Pt₂AsTe [P6̄m2]
functional: PBEsol
cell volume V: 78.24 Å³
number of formula units Z: 1

In₃GaTe₄ [I422]
functional: PBEsol
cell volume V: 471.0 Å³
number of formula units Z: 2
volume per atom: 29.44 Å³

PbHgTe₂ [R3̄m]
functional: r2SCAN
cell volume V (hexagonal axes, Z = 3): 377.1 Å³
volume per atom: 31.43 Å³

CaZn₂WAs₄ [I4̄2m]
functional: MACE-MPA-0 (machine-learned potential)
cell volume V: 420.5 Å³
number of atoms in the cell: 16
volume per atom: 26.28 Å³

LuCo₄In [F4̄3m]
functional: r2SCAN
cell volume V: 344.6 Å³
number of atoms in the cell: 24
volume per atom: 14.36 Å³

ScHfIrPd [F4̄3m]
functional: PBEsol
cell volume V (16 atoms): 273.4 Å³

Ca₃Mg₂Al [P4/mmm]
functional: PET-MAD-S 1.6 (machine-learned potential)
cell volume V: 177.6 Å³
number of atoms in the cell: 6

Hg₄S₃Se [P3m1]
functional: PBEsol
cell volume V: 209.6 Å³
number of formula units Z: 1

TaMo₃S₇Te [Cm]
functional: r2SCAN+D3(BJ)
cell volume V: 460.1 Å³
number of atoms in the cell: 24

YB6 [Pm-3m]
functional: mBEEF
cell volume V (7 atoms): 68.31 Å³

tricalcium dinitride [C2/m]
functional: r2SCAN
cell volume V (30 atoms): 513.6 Å³

Mn3Al [Pm-3m]
functional: r2SCAN
cell volume V (Z = 1): 56.08 Å³
volume per atom: 14.02 Å³

ZnHf2S4 [Fd-3m]
functional: r2SCAN
cell volume V (Z = 8): 1124 Å³

C₁₀H₈As₃O₆Ta [C2]
functional: r2SCAN+D3(BJ)
cell volume V (Z = 2): 749.0 Å³
volume per atom: 13.38 Å³

Ca2MgHg3O6 [C2/m]
functional: PBEsol
cell volume V (24 atoms): 376.1 Å³

NaSr4Ru3O12 [P21/c]
functional: r2SCAN
cell volume V: 503.6 Å³
number of formula units Z: 2